Simulation summary

According to r2SCAN+U shifted to the HSE06 gap, Mg₁₄NiAlO₁₆ (magnesium nickel aluminum oxide) (Pmmm) has a calculated offset of the absorption onset above the band gap of 2.28 eV, a threshold energy for direct absorption of 10 per micrometer of 6.50 eV, a direct absorption coefficient at 589 nm of 0.00 per μm and a limiting efficiency of a 0.5-micrometre-thick solar cell based on the direct absorption spectrum of 1.0 %.
At the r2SCAN meta-GGA level, stannite-type CuZn₂InSe₄ shows a conduction-band effective mass parallel to the ab plane of 0.095 m_e and an electron effective mass along c of 0.11 m_e.
At the r2SCAN meta-GGA level, ordered W₀.₅Mo₀.₅Si₂ (C2/m) shows an elastic stiffness C11 of 551 GPa, an elastic stiffness C12 of 98.7 GPa, an elastic stiffness C13 of 87.7 GPa, an elastic stiffness C22 of 436 GPa, an elastic stiffness C23 of 114 GPa and an elastic stiffness C33 of 461 GPa.
At the DFT (PBEsol) level, Cr substituting for Nb in intermetallic Nb₃Ir (Pm-3n) (1 of 24 replaced) (remark: doubtful) shows a net spin magnetisation per cell of 0.928 μB.
At the r2SCAN meta-GGA level, Ba₆SrZr(BO₃)₆ (R-3) shows a modulus of rigidity (G) of 34.6 GPa, a Young's modulus of elasticity of 89.0 GPa, a Poisson ratio (ν) of 0.29, a D_calc of 4.81 g cm⁻³, a bulk modulus (K) of 68.1 GPa and a universal anisotropy index (5G_V/G_R + K_V/K_R − 6) of 0.22.
At the r2SCAN meta-GGA level, Ac₂Fe₃CoSi₄ (actinium iron cobalt silicide) (P-4m2) shows a mean atomic volume of 18.1 Å³ per atom.
According to r2SCAN meta-GGA, Y₂Te₄O₁₁ (C2/c) (at T = 300 K) has a lattice heat conductivity of 2.6 W/m-K, a lattice thermal conductivity κ_l in the absence of isotopic disorder of 2.6 W/m-K, a polycrystalline lattice thermal conductivity (100 nm grain size) of 1.9 W/m-K, a phonon thermal diffusivity of 1.1 mm²/s, a volumetric heat capacity at constant volume of 2.25 MJ/(m³ K) and an anharmonic phonon linewidth as a percentage of phonon frequency (weighted by heat capacity) of 2.4.
At the r2SCAN meta-GGA level, Cu₄O(PO₄)₂ (P-1) shows a formation energy per atom of -1.54 eV/atom.